Calculated properties

We ran r2SCAN on rhombohedral CsMgH3 [#166] and found that its volume of the conventional unit cell (hexagonal axes, 45 atoms) is 748.3 Å³. When 2H-TaS2 is calculated with PBE+D3(BJ), the unit cell volume (Z = 2) is 113.6 Å³ and the volume per atom is 18.93 Å³.